First-principles data

Crystal & Symmetry & Case & Theory & Result & experiment \\
\hline
Ni3Pt4Al2 & C2/m & - & r²SCAN & energy above hull 64 meV/atom; cohesive energy 5.44 eV/atom; states at Fermi level 0.68 per eV per atom; unenhanced Sommerfeld coefficient 14.40 mJ/(mol K²); density 14.01 g/cm³; formation energy with spin-orbit coupling -0.552 eV/atom & - \\
Nb$_3$V$_3$Pt$_2$ & R32, rhombohedral & - & r²SCAN & energy above hull 29 meV/atom; cohesive energy 6.03 eV/atom; states at Fermi level 0.89 per eV per atom; unenhanced Sommerfeld coefficient 16.80 mJ/(mol K²); density 10.89 g/cm³; formation energy with spin-orbit coupling -0.454 eV/atom & - \\
Sr$_2$Au$_4$SnSi$_3$ & P$\bar{4}$m2, tetragonal & - & r²SCAN & energy above hull 44 meV/atom; cohesive energy 3.96 eV/atom; states at Fermi level 0.34 per eV per atom; unenhanced Sommerfeld coefficient 8.0 mJ/(mol K²); density 9.13 g/cm³; formation energy with spin-orbit coupling -0.526 eV/atom & - \\
Mn$_6$N & P$\bar{3}$1m, trigonal & +1.6% (0001) biaxial strain, out-of-plane dimension fixed & PBEsol+DMFT & electronic heat capacity coefficient γ 34.412 mJ/(mol K²) & - \\
CsCl-type cesium auride (CsAu) & Pm$\bar{3}$m, cubic & - & r²SCAN & isochoric heat capacity (50 K) 43.2 J/(mol K); isochoric heat capacity (100 K) 48.0 J/(mol K); isochoric heat capacity (200 K) 49.4 J/(mol K); isochoric heat capacity (298 K) 49.6 J/(mol K); isochoric heat capacity (600 K) 49.8 J/(mol K); isochoric heat capacity (1000 K) 49.8 J/(mol K) & - \\
Sr$_2$Cu$_2$SbP & P$\bar{6}$m2, hexagonal & - & r²SCAN & energy above hull 52 meV/atom; cohesive energy 3.73 eV/atom; states at Fermi level 0.10 per eV per atom; unenhanced Sommerfeld coefficient 1.50 mJ/(mol K²); density 5.36 g/cm³; formation energy with spin-orbit coupling -0.845 eV/atom & - \\
Sr$_2$Pd$_2$Ga$_3$ & C2/m, monoclinic & - & r²SCAN & energy above hull 40 meV/atom; cohesive energy 3.57 eV/atom; states at Fermi level 0.39 per eV per atom; unenhanced Sommerfeld coefficient 6.51 mJ/(mol K²); density 6.42 g/cm³ & - \\
Ba2Mg4Zn3Al & P-4m2 & - & r²SCAN & energy above hull 89 meV/atom; cohesive energy 1.99 eV/atom; states at Fermi level 0.56 per eV per atom; unenhanced Sommerfeld coefficient 13.2 mJ/(mol K²); density 3.71 g/cm³ & - \\
Nb$_6$NiIr & Pm$\bar{3}$, cubic & - & r²SCAN & energy above hull 30 meV/atom; cohesive energy 6.57 eV/atom; states at Fermi level 0.72 per eV per atom; unenhanced Sommerfeld coefficient 13.52 mJ/(mol K²); density 10.05 g/cm³; formation energy with spin-orbit coupling -0.283 eV/atom & - \\
Ga & Immm & - & PET-MAD, harmonic, at constant volume, on a structure that the potential relaxed and DFT didn't & harmonic heat capacity at 298 K by a learned potential 23.9 J/(mol K) & Ga (Cmce): heat capacity 26 J/(mol K) (298 K) \\
LiSr2Be(B2O5)(BO3) & P21/c & - & r²SCAN & isochoric heat capacity (50 K) 39 J/(mol K); isochoric heat capacity (100 K) 99 J/(mol K); isochoric heat capacity (200 K) 177 J/(mol K); isochoric heat capacity (298 K) 231 J/(mol K); isochoric heat capacity (600 K) 314 J/(mol K); isochoric heat capacity (1000 K) 348 J/(mol K) & - \\
manganese tetraboride (MnB4) & - & (010)-cut slab, ~11 Å thick & PBEsol+DMFT & electronic heat capacity coefficient γ 9.220 mJ/(mol K²) & - \\
YPd$_3$B & P4mm, tetragonal & - & r²SCAN & energy above hull 67 meV/atom; cohesive energy 5.23 eV/atom; states at Fermi level 0.20 per eV per atom; unenhanced Sommerfeld coefficient 2.30 mJ/(mol K²); density 8.92 g/cm³ & - \\
LiSr4Si4N8F & P4nc & - & r²SCAN & vibrational entropy (50 K) 18 J/(mol K); vibrational entropy (100 K) 76 J/(mol K); vibrational entropy (200 K) 203 J/(mol K); vibrational entropy (298 K) 315 J/(mol K); vibrational entropy (600 K) 567 J/(mol K); vibrational entropy (1000 K) 779 J/(mol K) & - \\
NdSc$_7$Hf$_8$N$_{16}$ & R$\bar{3}$m, rhombohedral & element: Nd & r2SCAN, harmonic & ratio of the lowest phonon gap's upper edge to its lower (1 if there is no gap) by r2SCAN 1.22; zero-point energy by r2SCAN 64.0 meV per atom; vibrational entropy at 298 K by r2SCAN 605 J/(mol K); mean frequency of Nd's vibrations by r2SCAN 181 cm⁻¹; mean force constant of Nd by r2SCAN 318 N/m; root-mean-square displacement of Nd along one axis at 0 K by r2SCAN 0.0268 Å & - \\
TiVMoIr & F$\bar{4}$3m, cubic & - & r²SCAN & energy above hull 9 meV/atom; cohesive energy 6.12 eV/atom; states at Fermi level 0.26 per eV per atom; unenhanced Sommerfeld coefficient 2.40 mJ/(mol K²); density 11.14 g/cm³; formation energy with spin-orbit coupling -0.596 eV/atom & - \\